First-principles data

Nb<sub>2</sub>Se<sub>9</sub> (P-1), holes; HSE06 + spin-orbit coupling; Seebeck coefficient at 300 K and a carrier concentration of 1e+18 cm⁻³: 645 uV/K; Seebeck coefficient at 300 K and a carrier concentration of 1e+19 cm⁻³: 447 uV/K; Seebeck coefficient at 300 K and a carrier concentration of 1e+20 cm⁻³: 252 uV/K; Seebeck coefficient at 300 K and a carrier concentration of 1e+21 cm⁻³: 88 uV/K
RbKTeO4 (Ama2); r2SCAN; effective electron mass in the c direction: 0.62 m_e; b-axis electron effective mass: 0.67 m_e; effective electron mass in the a direction: 0.69 m_e
Gd<sub>3</sub>GaO (Pm-3m); r2SCAN; magnetization M: 0.0 Bohr magnetons per atom
VMo2NiP4 (P-3m1); r2SCAN; largest spin magnetic moment in an atom-centered sphere: 0.89 μ_B
Nb<sub>2</sub>TiMo (Cmm2), lattice fixed to that of Nb<sub>2</sub>WMo; optB88-vdW; DOS near E<sub>F</sub> (about ±0.2 eV): 1.350 states/eV per atom; avg. Fermi velocity v<sub>F</sub>: 3.349 10⁵ m/s
α-germanium, face: (3 1 1); r²SCAN+rVV10; mean surface energy of the equilibrium morphology: 1.28 J/m²; equilibrium morphology flatness: 1; elongation ratio of the Wulff shape: 1; sphericity of the Wulff shape: 0.98; ΔE<sub>f</sub> (5 nm particle): 0.220 eV atom⁻¹; {311} Wulff area fraction: 0.0 % [experiment: surface energy = 1.06 J/m² ({111} implied)]
CoPdO<sub>3</sub> (R-3); r²SCAN+U; calculated density: 6.74 g/cc
olivine-type Mg<sub>2</sub>SiSe<sub>4</sub>; r2SCAN; shear modulus G: 27 GPa; elastic modulus (E): 68 GPa